HfSnO<sub>4</sub> (space group P2/c, #13) by DFT-HSE06 -> conventional cell volume 144.7 Å³, number of formula units Z 2
NiAl (space group P-6m2) by DFT-PBEsol -> unit cell volume (Z = 1) 24.33 Å³, volume per atom 12.17 Å³
La<sub>2</sub>PtSnO<sub>6</sub> (space group R-3, #148) by SevenNet-0 (machine-learned potential) -> unit-cell volume (hexagonal axes) 418.2 Å³, number of atoms in the cell 30
ScPd5S (space group P4/mmm) by HSE03+SOC -> cell volume 109.4 Å³, number of atoms in the cell 7, volume per atom 15.63 Å³
InCu2Sn (space group P-6m2) by DFT-r2SCAN -> unit-cell volume 73.76 Å³, number of formula units Z 1
Li<sub>2</sub>V<sub>8</sub>Au<sub>3</sub>H<sub>7</sub> (space group I-4m2, #119) by DFT-r2SCAN -> conventional cell volume 417.2 Å³, number of atoms in the cell 40
Sb<sub>2</sub>Se<sub>3</sub> (space group Pnnm, #58) by SevenNet-0+D3(BJ) (machine-learned potential) -> volume of the conventional unit cell 516.2 Å³, number of formula units Z 4
NiCo2PtAl2 (space group P-4m2) by EAM (force field) (remark: doubtful: it relaxed to a cell whose proportions differ from the given one's by over 8%) -> volume of the conventional unit cell 186.2 Å³, number of atoms in the cell 12